First-principles data

Q: What does DFT (r2SCAN) give for InAlP2 (space group I-42d)?
A: The dimensionless Fröhlich hole–LO-phonon coupling strength is 0.41 and the Fröhlich coupling constant αe is 0.32.